Computed values

compound, space group, system, theory, remark, result
Cu4Ge4Hf2Sc, "Immm, no. 71", -, r2SCAN, -, electric field gradient V_zz at Sc 0.20 ×10²¹ V/m²; η_Q(Sc) 0.33; abs(C_Q) for Sc 1.06 MHz; highest Sc NQR frequency 0.224 MHz; electric field gradient V_zz at Hf 8.62 ×10²¹ V/m²; η_Q(Hf) 0.63
Li3NpRh2Se6, "C2/m, no. 12", -, r2SCAN, -, m_e* (DOS) 2.4 mₑ; effective density of states for electrons at T = 300 K 9.1e+19 per cm³; separation between the lowest conduction band and the next one of the same spin 0.01 eV; hole mass 3.0 mₑ; hole density-of-states effective mass 5.2 mₑ; effective valence band density of states (300 K) 3e+20 per cm³
AsGaSr, "Pnma, no. 62", at T = 600 K, r2SCAN+rVV10, "metallic, and in good metals electrons carry most of the heat; the lattice part leaves out scattering by electrons, so may be too high", a-axis κ_ph within one 100 nm crystallite 1.2 W/mK; lattice contribution to the thermal conductivity along b within one grain of size 100 nm 1.8 W/mK; intragrain lattice thermal conductivity along c for a grain size of 100 nm 0.98 W/mK
GaMo3Te3, P63/m, -, r2SCAN+rVV10, -, reflectance (λ = 450 nm) 51 %; reflectance (λ = 550 nm) 50 %; reflectance (λ = 633 nm) 51 %; reflectance (λ = 650 nm) 50 %